DFT results

DFT (r2SCAN) predicts that Ca2 F7 Gd1 [Immm, No. 71] (remark: the magnetic order is undecided) has a magnetic moment per formula unit of 7.0 μB.
DFT (PBEsol) predicts that Fe5 Mn1 [P2/m, No. 10] (remark: another spin order may be lower) has a magnetic moment per formula unit of 11.35 μB.
DFT (r2SCAN) predicts that Ho5Tl3 [P63/mcm] (remark: 4f moments left out) has a magnetic moment per formula unit of 0.00 μB.
DFT (PBE) predicts that Al1 Co1 Ni1 [P3m1, No. 156] (remark: another spin order may be lower) has a magnetic moment per formula unit of 1.35 μB.